Simulation summary

formula & symmetry & theory & result \\
\hline
Ti2V2W3 & R-3m & DFT-r2SCAN & ε″ (interband, 3 eV) 19; ε″ (interband, 5 eV) 17 \\
tetragonal AuAg$_{4}$Sc$_{5}$ & P4/mmm & DFT-r2SCAN & ε″ (interband, 0.5 eV) 70; ε″ (interband, 0.75 eV) 18; ε″ (interband, 1 eV) 7.7; ε″ (interband, 1.25 eV) 7.1; ε″ (interband, 1.5 eV) 7.0; ε″ (interband, 2 eV) 5.5 \\
orthorhombic In$_{9}$Au$_{2}$Y$_{3}$ & Immm & DFT-r2SCAN & ε″ (interband, 0.5 eV) 75; ε″ (interband, 0.75 eV) 55; ε″ (interband, 1 eV) 46; ε″ (interband, 1.25 eV) 37; ε″ (interband, 1.5 eV) 37; ε″ (interband, 2 eV) 27 \\
monoclinic NiRa$_{2}$Sb$_{2}$ & C2/m & r2SCAN+rVV10 & ε″ (interband, 0.5 eV) 12; ε″ (interband, 0.75 eV) 6.2; ε″ (interband, 1 eV) 6.3; ε″ (interband, 1.25 eV) 15; ε″ (interband, 1.5 eV) 16; ε″ (interband, 2 eV) 9.1 \\
trigonal Ga$_{2}$Mg$_{2}$CaBa & P$\bar{3}$m1 & DFT-r2SCAN & ε″ (interband, 0.5 eV) 28; ε″ (interband, 0.75 eV) 38; ε″ (interband, 1 eV) 34; ε″ (interband, 1.25 eV) 18; ε″ (interband, 1.5 eV) 13; ε″ (interband, 2 eV) 15 \\
monoclinic AlAu$_{6}$Y & C2/m & DFT-r2SCAN & ε″ (interband, 0.5 eV) 56; ε″ (interband, 0.75 eV) 56; ε″ (interband, 1 eV) 48; ε″ (interband, 1.25 eV) 45; ε″ (interband, 1.5 eV) 31; ε″ (interband, 2 eV) 19 \\
rhombohedral Al$_{9}$Ca$_{2}$Sr & R$\bar{3}$m & DFT-r2SCAN & ε″ (interband, 3 eV) 15; ε″ (interband, 5 eV) 3.5 \\
cubic AgPd$_{2}$Sb & Fm$\bar{3}$m & DFT-r2SCAN & ε″ (interband, 3 eV) 12; ε″ (interband, 5 eV) 6.0 \\
monoclinic Zn$_{2}$IrSr$_{2}$ & C2/m & DFT-r2SCAN & ε″ (interband, 3 eV) 8.5; ε″ (interband, 5 eV) 3.8 \\
monoclinic Sc$_{6}$C$_{2}$AsSe$_{3}$ & C2/m & DFT-r2SCAN & ε″ (interband, 3 eV) 9.7; ε″ (interband, 5 eV) 10 \\
orthorhombic Ir$_{2}$Ti$_{3}$Si$_{3}$ & Cmcm & DFT-r2SCAN & ε″ (interband, 3 eV) 15; ε″ (interband, 5 eV) 11 \\
tetragonal Pd$_{12}$TiMg$_{3}$ & P4/mmm & DFT-r2SCAN & ε″ (interband, 3 eV) 15; ε″ (interband, 5 eV) 4.9 \\
orthorhombic Hf$_{5}$C$_{4}$N & Immm & DFT-r2SCAN & ε″ (interband, 3 eV) 9.2; ε″ (interband, 5 eV) 8.3 \\
Y3Pd2PtIn3 & P-62m & DFT-r2SCAN & ε″ (interband, 0.5 eV) 36; ε″ (interband, 0.75 eV) 28; ε″ (interband, 1 eV) 27; ε″ (interband, 1.25 eV) 27; ε″ (interband, 1.5 eV) 17; ε″ (interband, 2 eV) 17 \\
monoclinic Y$_{4}$SiSbSe$_{2}$ & P2/m & r2SCAN+rVV10 & ε″ (interband, 3 eV) 8.1; ε″ (interband, 5 eV) 7.9 \\
B2 cerium monotelluride & - & r2SCAN+rVV10 & ε″ (interband, 3 eV) 6.4; ε″ (interband, 5 eV) 13 \\